Simulation summary

| Crystal | Symmetry | Method | Result |
|---|---|---|---|
| YbOsB₂ | Pnma, #62 | r2SCAN | quadrupole asymmetry parameter for boron 0.48; highest ν_NQR(B) 0.242 MHz |
| ThAu₂Ge₂ | I4/mmm, #139 | r2SCAN | quadrupole asymmetry parameter for thorium 0.00; germanium electric field gradient (Vzz) 5.73 ×10²¹ V/m²; quadrupole asymmetry parameter for germanium 0.00 |
| BaNi₄Sb₁₂ | Im3̄, #204 | r2SCAN | quadrupole asymmetry parameter for antimony 0.48; size of the Sb NMR quadrupolar coupling CQ 116 MHz; highest ν_NQR(Sb) 33.3 MHz |
| AgBiAuSe₃ | P2₁/m, #11 | r2SCAN+rVV10 | quadrupole asymmetry parameter for silver 0.27; bismuth electric field gradient (Vzz) -11.2 ×10²¹ V/m²; size of the Bi NMR quadrupolar coupling CQ 114 MHz; highest ν_NQR(Bi) 19.0 MHz |
| TiVRu2 | P4/mmm | r2SCAN | quadrupole asymmetry parameter for ruthenium 0.14; size of the Ru NMR quadrupolar coupling CQ 22.3 MHz; highest ν_NQR(Ru) 6.68 MHz |
| TmOsB₂ | Pnma, #62 | r2SCAN | quadrupole asymmetry parameter for boron 0.98; size of the B NMR quadrupolar coupling CQ 0.384 MHz; highest ν_NQR(B) 0.221 MHz |
| HfAu2 | I4/mmm | r2SCAN | quadrupole asymmetry parameter for hafnium 0.00 |
| Hg₂HfCl₅ | P1̄, #2 | r2SCAN+rVV10 | quadrupole asymmetry parameter for hafnium 0.28 |
| SrLu₂O₄ | Fd3̄m, #227 | r2SCAN | quadrupole asymmetry parameter for oxygen 0.00; size of the O NMR quadrupolar coupling CQ 1.44 MHz; highest ν_NQR(O) 0.431 MHz |
| MnNi₂Au | P4/mmm, #123 | r2SCAN | quadrupole asymmetry parameter for manganese 0.00; nickel electric field gradient (Vzz) 1.67 ×10²¹ V/m²; quadrupole asymmetry parameter for nickel 0.74 |
| Y₃Ir₇B₂ | R3̄m, #166 | r2SCAN | quadrupole asymmetry parameter for boron 0.00 |
| Rb₃NbPo₄ | I4̄3m, #217 | r2SCAN+rVV10 | quadrupole asymmetry parameter for polonium 0.00 |
| double perovskite Ba₂NiMoO₆ | - | r2SCAN+U | quadrupole asymmetry parameter for molybdenum 0.00; size of the Mo NMR quadrupolar coupling CQ 0.039 MHz; highest ν_NQR(Mo) 0.012 MHz; oxygen electric field gradient (Vzz) 3.61 ×10²¹ V/m²; quadrupole asymmetry parameter for oxygen 0.00; size of the O NMR quadrupolar coupling CQ 2.23 MHz |
| Sr₄NiRh₃O₁₂ | Im3̄m, #229 | r2SCAN+U | quadrupole asymmetry parameter for rhodium 0.00 |
| LiAuIn2Te4 | I-42m | r2SCAN+rVV10 | quadrupole asymmetry parameter for tellurium 0.43 |
| ScMgNi₂ | P4/mmm, #123 | r2SCAN | quadrupole asymmetry parameter for nickel 0.00; size of the Ni NMR quadrupolar coupling CQ 3.06 MHz; highest ν_NQR(Ni) 1.53 MHz |